At the r2SCAN level, tungstia (WO3) [R-3c, No. 167] shows a computed band gap of 1.3 eV. As measured, WO3 (P21/c) has a band gap of 2.7 eV.
According to r2SCAN, ZrCu8In3 [P3m1] has a reflectance (450 nm) of 60 %, a reflectance (550 nm) of 68 %, a reflectance (633 nm) of 72 % and a reflectance (650 nm) of 72 %.
At the PET-OMat-S+D3(BJ) (machine-learned potential) level, Co2SbAsS2 [P21, No. 4] (+2% uniaxial strain along [001]) shows an energy relative to the unstrained cell of 4.886 meV/atom and a uniaxial stress, positive in tension of 5.167 GPa.
According to r²SCAN+U+rVV10 shifted to the HSE06 gap, Pb2VBr6 [R-3] has a refractive index at long wavelengths of 2.15, an electronic permittivity of 4.62, a refractive index at 589 nm of 2.24, a birefringence at long wavelengths of 0.042, a birefringence at 589 nm of 0.052 and an onset of direct absorption at 1 per μm of 3.14 eV.
At the r2SCAN level, BaSrAl [I4mm] shows a site moments (Ba) of 0.05 μB and a site moments (Al) of -0.04 μB.
According to r2SCAN, YNi2Si2 [I4/mmm, No. 139] has a resistivity at 300 K of 17 μΩ cm.
At the r²SCAN+rVV10 level, Mn4SnTe8 [R-3m] (remark: metallic, and in good metals electrons carry most of the heat) shows a bulk over shear modulus of 1.77, a longitudinal sound speed of 2.93 km/s, a transverse sound speed of 1.66 km/s, a mean sound speed of 1.85 km/s, a Debye temperature of 179 K and a minimum lattice thermal conductivity of 0.37 W/(m K).
At the r²SCAN+rVV10 level, Sn5Te4Se [I4/mmm, No. 139] shows an absorption of a small sphere in water (400 to 700 nm) of 8.5 μm²/μm³ and an absorption of a small sphere in water (700 to 1350 nm) of 1.7 μm²/μm³.
According to r2SCAN, Sr2Ni4AlGe3 [P-4m2, No. 115] has a states at the Fermi level of 0.65 per eV per atom.
At the LDA level, C54H58Sn2 [P-1, No. 2] (remark: doubtful: it includes the strain energy of another functional's geometry) shows an energy of formation of 0.0 eV per atom.
At the r2SCAN level, Ba2SrUO6 [P21/c, No. 14] shows an elastic constant (C11) of 157 GPa, an elastic constant (C12) of 78.9 GPa, an elastic constant (C13) of 74.4 GPa, an elastic constant (C22) of 143 GPa, an elastic constant (C23) of 61.3 GPa and an elastic constant (C33) of 153 GPa.
According to r2SCAN, SrGaSbO [P63mc] (remark: signs depend on the cell's orientation) has an ions' part of the Pockels coefficient (r51) of 1.04 pm/V, an ions' part of the Pockels coefficient (r33) of 0.30 pm/V and an ions' part of the Pockels coefficient (r13) of 0.28 pm/V.